monoclinic C3H9SBr (P21/m) by r2SCAN+rVV10 → K/G 2.50, longitudinal elastic wave velocity (vl) 3.24 km/s, S-wave velocity VS 1.66 km/s, mean acoustic wave velocity 1.86 km/s, Debye temperature (ΘD) 254 K, minimum lattice thermal conductivity 0.77 W/m·K
monoclinic Al2Cl8Mg (C2/c) by r2SCAN+rVV10 → K/G 1.74, longitudinal elastic wave velocity (vl) 3.12 km/s, S-wave velocity VS 1.78 km/s, mean acoustic wave velocity 1.98 km/s, Debye temperature (ΘD) 201 K, minimum lattice thermal conductivity 0.43 W/m·K
tetragonal Br4K2Pd (P4/mmm) by r2SCAN+rVV10 → K/G 1.71, longitudinal elastic wave velocity (vl) 2.69 km/s, S-wave velocity VS 1.54 km/s, mean acoustic wave velocity 1.71 km/s, Debye temperature (ΘD) 160 K, minimum lattice thermal conductivity 0.32 W/m·K
tetragonal ordered Hf0.75Zr0.25O2 (I-42m) by r2SCAN → K/G 3.12, longitudinal elastic wave velocity (vl) 5.47 km/s, S-wave velocity VS 2.59 km/s, mean acoustic wave velocity 2.92 km/s, Debye temperature (ΘD) 389 K, minimum lattice thermal conductivity 1.2 W/m·K